Compound, Symmetry, Theory, Result
HfSi5N8, I-4, GFN1-xTB (tight binding), conventional cell volume 309.0 Å³; number of atoms in the cell 28
SrLu2HfS6, C2/m, r2SCAN+rVV10, conventional cell volume 968.8 Å³; number of atoms in the cell 40
Co2AsO6, P-31m, PET-OMat-S (machine-learned potential), unit cell volume (9 atoms) 79.94 Å³
C2H4N2O2, P21/c, r2SCAN+D3(BJ), cell volume V 173.5 Å³; number of atoms in the cell 20
TaPt2, Cmcm, r²SCAN, cell volume (48 atoms) 760.8 Å³
In2GaP3, C2/m, HSE, unit cell volume 231.8 Å³; number of formula units Z 2; volume per atom 19.31 Å³
LiScC, F-43m, r²SCAN, cell volume V (12 atoms) 149.5 Å³
ilmenite-type ZnGeO3, R-3, HSE, "unit cell volume (hexagonal axes, Z = 6) 296.4 Å³; volume per atom 9.880 Å³"